{"compound": "MgCdPd4Ga2", "space_group": "P4/mmm", "method": "DFT (PBEsol)", "volume [Å³ per atom]": 15.1}
{"compound": "two-layer pseudowollastonite (calcium metasilicate)", "system": "point defect F(O), 8f site, fractional coordinates 0.23, 0.4, 0.39", "method": "r2SCAN with HSE06 band edges", "zero phonon line (hole capture at charge -1) [eV]": 4.49, "relaxation energy (hole capture at charge -1) [eV]": 2.14, "mean phonon energy (hole capture at charge -1) [meV]": 61, "lower bound on the Huang Rhys factor (hole capture at charge -1)": 35.1, "classical barrier to nonradiative capture (hole capture at charge -1) [eV]": 0.64, "emission peak if radiative (hole capture at charge -1) [eV]": 2.35}
{"compound": "Ti2NbRu3", "space_group": "P4/mmm", "system": "point defect Pd(Ru) (site 3 of 4), Pd doping level: 16.7%", "method": "r2SCAN+rVV10", "density of states within about 0.4 eV of the Fermi level [states/eV per atom]": 0.829}
{"compound": "MoPt2Cu", "space_group": "P4/mmm", "method": "OFR2", "energy of formation [eV per atom]": -0.30}
{"compound": "FeRu2Ir6", "space_group": "C2/m", "system": "193Ir Mössbauer spectrum", "method": "DFT (r2SCAN)", "mean isomer shift against Ir metal [mm/s]": 0.45}
{"compound": "Mg3Sb4Si(BF4)4F18", "space_group": "R3", "method": "r2SCAN+rVV10", "net moment [μB per atom]": 0.00}
{"compound": "LiSrP", "space_group": "P63/mmc", "method": "GW (G0W0 from r2SCAN)", "calculated band gap [eV]": 2.33}
{"compound": "CaLa4Cu6S10", "space_group": "P-1", "method": "DFT (r2SCAN)", "energy above hull [meV/atom]": 4, "cohesive energy [eV/atom]": 4.93, "density [g/cm³]": 5.16}
{"compound": "K2Ag4S3", "space_group": "C2/m", "method": "DFT (r2SCAN)", "highest phonon frequency [cm-1]": 290, "highest longitudinal phonon frequency at gamma [cm-1]": 268, "mean phonon frequency [cm-1]": 123, "Debye temperature of the mean phonon frequency [K]": 236, "widest phonon gap [cm-1]": 0, "zero point energy [meV/atom]": 22.8}
{"compound": "SrMnCl4", "space_group": "I4_1/amd", "method": "r2SCAN+U+rVV10", "electron mass (in the ab plane) [m_e]": 1.8, "electron mass (along c) [m_e]": 1.2}
{"compound": "ZrTaS4", "space_group": "P2/m", "method": "r2SCAN+rVV10", "remark": "metallic, and in good metals electrons carry most of the heat", "bulk over shear modulus": 1.41, "longitudinal sound speed [km/s]": 4.00, "transverse sound speed [km/s]": 2.42, "mean sound speed [km/s]": 2.67, "Debye temperature [K]": 289, "minimum lattice thermal conductivity [W/(m K)]": 0.65}
{"compound": "BaGa2As2O7", "space_group": "R32", "system": "free holes", "method": "HSE06+SOC", "Seebeck coefficient at 300 K (doping 1e+18 per cm³) [μV/K]": 682, "Seebeck coefficient at 300 K (doping 1e+19 per cm³) [μV/K]": 485, "Seebeck coefficient at 300 K (doping 1e+20 per cm³) [μV/K]": 295, "Seebeck coefficient at 300 K (doping 1e+21 per cm³) [μV/K]": 146}
{"compound": "PuP2IO8", "space_group": "C2/m", "method": "r2SCAN shifted to the HSE06 gap", "calculated onset above band gap [eV]": 0.04, "onset of direct absorption at 10 per μm [eV]": 1.92, "efficiency of an ideal solar cell 0.5 μm thick by direct absorption [%]": 28.2}
{"compound": "Sc3Co2", "space_group": "P-3m1", "method": "DFT (r2SCAN)", "mean Bader charge (Sc) [e]": 1.31, "mean Bader charge (Co) [e]": -1.97}
{"compound": "MgLaPd2", "space_group": "P4/mmm", "method": "DFT (PBEsol)", "remark": "doubtful", "density of states within about 0.2 eV of the Fermi level [states/eV per atom]": 0.441}
{"compound": "AuOsBr6", "space_group": "C2/m", "method": "r2SCAN+rVV10", "energy above hull [meV/atom]": 18, "cohesive energy [eV/atom]": 2.84, "density [g/cm³]": 6.31, "formation energy with spin-orbit coupling [eV/atom]": -0.171}
{"compound": "1T-TaS2–single-layer SnO interface", "method": "r2SCAN+rVV10 with HSE06 band edges", "remark": "this method failed a lab check: a barrier's change between two contacts, against spectra", "electron barrier [eV]": 2.71, "hole barrier [eV]": 1.28}
{"compound": "BaIn2O4", "space_group": "Pnma", "method": "DFT (r2SCAN)", "mean Bader basin volume (Ba) [Å³]": 21.0, "mean Bader basin volume (In) [Å³]": 12.1, "mean Bader basin volume (O) [Å³]": 13.5}
{"compound": "Mg5Hf2N6", "space_group": "C222", "method": "hybrid DFT (HSE06)", "calculated band gap [eV]": 3.54}
{"compound": "Cd3ZnS2Te2", "space_group": "P3m1", "method": "MACE-MPA-0+D3(BJ) (machine-learned potential)", "energy of formation [eV per atom]": -0.51}
{"compound": "α-quartz silicon dioxide", "system": "F(O)–Al(Si)", "method": "DFT (r2SCAN)", "transition level above valence band (+1/0) [eV]": -0.19, "transition level above valence band (0/-2) [eV]": 5.85}
{"compound": "NaPtO3", "space_group": "R-3", "method": "DFT (r2SCAN)", "quadrupole coupling size (O) [MHz]": 6.60, "highest NQR line (O) [MHz]": 1.85}
{"compound": "AlN", "system": "Pt migration by the interstitial mechanism, wurtzite, charge 0", "method": "RPA+ on HSE06's orbitals", "remark": "r2SCAN's value in the smaller cell, where this and the later corrections are taken, differs from the larger cell's by 0.23 eV; this method missed its lab check", "migration barrier (within the (0 0 1) plane) [eV]": 1.38}
{"compound": "amorphous Si74Y26 oxide", "method": "a learned potential", "density [g/cm³]": 2.941, "number density [atoms/nm³]": 68.884, "mean coordination of the cations": 4.582}